DFT results

* rhombohedral Al1 In1 Se3 (space group R32): DFT (LDA) cell volume (hexagonal axes) 673.7 Å³, number of atoms in the cell 30, volume per atom 22.46 Å³
* ScCu2Ni2In (space group P-4m2): DFT-PBEsol cell volume (Z = 2) 164.0 Å³, volume per atom 13.66 Å³
* tetragonal Al3 Fe2 Pt1 (space group P4/mmm): DFT-PBEsol cell volume (Z = 1) 73.80 Å³
* trigonal Cd2 Hg2 Se3 Te1 (space group P3m1): DFT-PBEsol cell volume 239.5 Å³, number of formula units Z 1
* orthorhombic C4 Hf1 Nb2 Ta1 (space group Cmmm): MACE-MPA-0 (machine-learned potential) cell volume (16 atoms) 185.4 Å³, volume per atom 11.59 Å³
* tetragonal Na2Sr(OH)2S·6H2O (space group P4mm): r²SCAN+rVV10 cell volume 236.9 Å³, number of atoms in the cell 26
* trigonal Mg1 Pb1 Se2 (space group P-3m1): DFT (LDA) cell volume (Z = 1) 95.19 Å³
* LiBeB2N3 (space group Cm): DFT-r2SCAN cell volume 133.1 Å³, number of formula units Z 2
* orthorhombic Na2 Rb2 Te4 Ti1 (space group C222): DFT-r2SCAN cell volume (18 atoms) 747.2 Å³
* Fe2CoNi (space group R-3m): MEAM (force field) cell volume (hexagonal axes) 137.3 Å³, number of formula units Z 3
* tetragonal Fe2 Rh1 (space group I4/mmm): DFT-r2SCAN cell volume 77.10 Å³, number of atoms in the cell 6
* orthorhombic As1 Sb1 Se3 (space group Pnma): r²SCAN+D4 cell volume 531.4 Å³, number of formula units Z 4